Computed values

| Formula | Space group | Case | Functional | Remark | Result |
|---|---|---|---|---|---|
| tetragonal CrSnAsO6 | P42nm | 600 K | r²SCAN+U | - | lattice heat conductivity 12 W/(m K); lattice thermal conductivity without isotope scattering 12 W/(m K); lattice thermal conductivity κL for 100 nm grains 7.8 W/(m K); lattice thermal diffusivity 3.3 mm²/s; CV 3.62 MJ/(m³ K); anharmonic phonon line width in % of frequency (heat-capacity-weighted average) 1.8 |
| rhombohedral calcium indium zirconium oxide CaIn2ZrO6 | R3 | - | r2SCAN | - | electron effective mass 0.41 m₀ |
| tetragonal Fe-Co-Ni compound Fe8Co3Ni | P4/mmm | start: PBEsol | G0W0@PBEsol | - | PBEsol+G0W0 quasiparticle lifetime of electrons 2 eV above the Fermi level 3.5 fs; electron inelastic mean free path at 2 eV (G0W0 on top of PBEsol) 1.1 nm; G0W0/PBEsol hot-hole lifetime at 2 eV 4.4 fs; hole inelastic mean free path at 2 eV (G0W0 on top of PBEsol) 0.6 nm; electron inelastic mean free path at 5 eV (G0W0 on top of PBEsol) 1.2 nm; majority-to-minority electron IMFP ratio λ↑/λ↓ at 2 eV from G₀W₀ with a PBEsol starting point 31.0 |
| hexagonal Hf6BBi2 | P-62m | - | r2SCAN | - | EFG Vzz (B) -0.95 ×10²¹ V/m²; asymmetry parameter of the electric field gradient at B 0.00; magnitude of CQ(B) 0.932 MHz; highest NQR transition frequency for B 0.466 MHz; EFG Vzz (Bi) -3.51 ×10²¹ V/m²; asymmetry parameter of the electric field gradient at Bi 0.00 |
| rhombohedral C8H24As6BiN2RbS12 | R-3 | - | r²SCAN+rVV10 | - | centroid of the S-projected phonon DOS 217 1/cm |
| tetragonal barium lanthanum oxide Ba2La2O5 | P4/mmm | keeping the Ba2Y2O5 lattice | PBEsol | doubtful | orientationally averaged effective hole mass (harmonic average) 1.113 m₀ |
| BaSrGa4O8 | F-43m | - | r2SCAN | - | static k value 14 |
| orthorhombic magnesium zinc selenide MgZnSe2 | Pmn21 | 600 K | r²SCAN+rVV10 | - | phonon frequency below which 50% of the heat is carried for a grain size of 100 nm 56 1/cm; phonon frequency below which 90% of the heat is carried for a grain size of 100 nm 110 1/cm |
| tetragonal yttrium lutetium chromium oxide Y2LuCrO | P4/mmm | at 15 gigapascals | r2SCAN | - | mean density of states in a window of roughly ±0.2 eV centred on EF 0.743 states/eV per atom; degree of spin polarisation around EF 0.34 %; largest atomic spin magnetic moment 3.987 Bohr magnetons |
| Pd4Cu3H3 | I4mm | - | r²SCAN+rVV10 | - | volume per atom 10 A^3/atom |
| monoclinic FeSbAs | P21/c | - | r2SCAN | - | EFG Vzz (Fe) -7.08 ×10²¹ V/m²; asymmetry parameter of the electric field gradient at Fe 1; EFG Vzz (Sb) -24.1 ×10²¹ V/m²; asymmetry parameter of the electric field gradient at Sb 0.12; magnitude of CQ(Sb) 317 MHz; highest NQR transition frequency for Sb 94.7 MHz |
| orthorhombic CdZn4Se4S | Imm2 | substitutional indium on the cadmium site (In_Cd), Δμ at the growth limit of lowest defect ΔHf | r²SCAN with HSE06 band edges | further charges may be stable | formation energy with the Fermi level at midgap -0.08 eV |
| orthorhombic yttrium palladium germanide Y4Pd3Ge | Pmm2 | - | r2SCAN | - | average Bader volume of Y 16.4 Å3; average Bader volume of Pd 28.9 Å3; average Bader volume of Ge 29.0 Å3 |
| monoclinic lithium zinc tin selenide Li2ZnSnSe4 | Pc | - | r2SCAN | - | ν of the strongest IR band 314 1/cm; band strength A of the most intense IR absorption 219 km/mol; total intensity of the IR-active modes 1818 km/mol; max. polar LO freq. 362 1/cm |
| cubic Hf-Co compound HfCo2 | Fd-3m | neutral missing cobalt atom (V_Co), 24 atoms/cell | optB88-vdW | - | mean density of states in a window of roughly ±0.4 eV centred on EF 1.322 states/eV per atom; degree of spin polarisation around EF -11.50 %; total spin moment per cell 3.569 Bohr magnetons; largest atomic spin magnetic moment 0.303 Bohr magnetons |
| rhombohedral potassium ruthenium sulfide KRuS3 | R-3m | - | rVV10 | doubtful: the cells may differ in a second way, such as a distortion that only some of them made, so their differences needn't come from the stated change | optical reflectivity at a wavelength of 589 nm 33.20 %; refractive index at a wavelength of 589 nm 2.538; k (589 nm) 1.637; refractive index at a wavelength of 193 nm 1.752; k (193 nm) 1.135 |